According to r2SCAN+rVV10 with HSE06 band edges, interstitial H in Cs2Te3 [Cmc21] has a transition level above valence band (+1/0) of 0.74 eV, a transition level below conduction band (+1/0) of 0.43 eV, a transition level above valence band (0/-1) of 1.05 eV and a transition level below conduction band (0/-1) of 0.11 eV.
At the r2SCAN+rVV10 with HSE06 band edges level, a vacant Al site (VAl) in cubic Ga7AlSb8 [#216] (remark: further charges may be stable) shows a transition level above valence band (0/-1) of 0.02 eV, a transition level below conduction band (0/-1) of 0.91 eV, a transition level above valence band (-1/-2) of 0.08 eV, a transition level below conduction band (-1/-2) of 0.85 eV, a transition level above valence band (-2/-3) of 0.17 eV and a transition level below conduction band (-2/-3) of 0.76 eV.
According to r2SCAN with HSE06 band edges, a Cl dopant on an O site (ClO) in monoclinic TiSn9O20 [#12] (site multiplicity 4, Wyckoff letter i, coordinates 0.06, 0, 0.25) (remark: further charges may be stable) has a transition level above valence band (+1/0) of 2.87 eV.
At the HSE level, a La dopant on an Al site adjacent to a Ge dopant on an Al site (LaAl–GeAl) in sapphire (aluminum(III) oxide) (remark: some electrons of Ge_Al–La_Al(-3) may be the host's own) shows a transition level above valence band (-1/-3) of 7.46 eV and a transition level below conduction band (-1/-3) of 0.65 eV.
According to HSE, a native S interstitial (S_{i}) in corundum-type diindium trisulfide (remark: further charges may be stable) has a transition level above valence band (+4/+2) of 0.63 eV, a transition level below conduction band (+4/+2) of 0.77 eV, a transition level above valence band (+2/0) of 1.12 eV and a transition level below conduction band (+2/0) of 0.27 eV.